DFT results

We ran r²SCAN on Ca$_2$HfZrN$_4$ in P2/m, No. 10 (at 300 K) and found that its lattice thermal conductivity (a) is 10 W/(m K), its lattice thermal conductivity (b) is 11 W/(m K) and its lattice thermal conductivity (c) is 7.0 W/(m K).

We ran r²SCAN on orthorhombic NaZnSiO3(OH) in P2_12_12_1 (at 300 K) and found that its lattice thermal conductivity (a) is 2.3 W/(m K), its lattice thermal conductivity (b) is 1.7 W/(m K) and its lattice thermal conductivity (c) is 1.8 W/(m K).

When MgZnTe$_2$ in P-4m2, No. 115 (at 300 K) is calculated with r2SCAN+rVV10, the lattice thermal conductivity (a) is 12 W/(m K), the lattice thermal conductivity (b) is 12 W/(m K) and the lattice thermal conductivity (c) is 11 W/(m K).

When NaScCl$_4$ in Pbcn, No. 60 (at 300 K) is calculated with r2SCAN+rVV10, the lattice thermal conductivity (a) is 0.80 W/(m K), the lattice thermal conductivity (b) is 0.78 W/(m K) and the lattice thermal conductivity (c) is 1.2 W/(m K).